DFT results

Formula & Space group & Theory & Intraband plasma energy at the r2SCAN level [eV] & r2SCAN square-wire resistivity ρ (w = 8 nm, T = 300 K) [μΩ·cm] & r2SCAN electron-phonon resistivity at 77 K in the Ziman approximation [μΩ·cm] & r2SCAN relative temperature coefficient of the electron-phonon resistivity, d(ln ρ)/dT, at 300 K [% per K] & τ$_{Drude}$ (300 K, r2SCAN) [fs] & Ratio of the resistivity along the least conductive direction to that along the most conductive \\
\hline
Au1 Ca2 Pd3 & R-3m & r²SCAN & 4.29 & 23.1 & 2.46 & 0.35 & 21.4 & 1.61 \\